Simulation summary

At the DFT (r2SCAN) level, TiTa₅C₃ (C2/m, monoclinic) shows a ΔE_hull of 115 meV per atom, a cohesion energy of 8.07 eV/atom, a N(EF) of 0.42 per eV per atom, a Sommerfeld parameter γ from the bare DOS at EF of 8.91 mJ/(mol K²), a D_calc of 13.18 g/cc and a DFT+SOC formation energy of -0.602 eV/atom.
According to DFT (r2SCAN), Ag2InAl (P4/mmm) has a ΔE_hull of 74 meV per atom, a cohesion energy of 2.91 eV/atom, a N(EF) of 0.29 per eV per atom, a Sommerfeld parameter γ from the bare DOS at EF of 2.68 mJ/(mol K²) and a D_calc of 7.99 g/cc.
At the DFT (r2SCAN) level, Cu₂MgO₄ (R3m, rhombohedral) shows a ΔE_hull of 74 meV per atom, a cohesion energy of 4.20 eV/atom, a N(EF) of 0.23 per eV per atom, a Sommerfeld parameter γ from the bare DOS at EF of 3.71 mJ/(mol K²) and a D_calc of 5.07 g/cc.
At the DFT (r2SCAN) level, FeCoAlB₂ (Amm2, orthorhombic) shows a ΔE_hull of 53 meV per atom, a cohesion energy of 5.34 eV/atom, a N(EF) of 0.43 per eV per atom, a Sommerfeld parameter γ from the bare DOS at EF of 5.00 mJ/(mol K²) and a D_calc of 6.06 g/cc.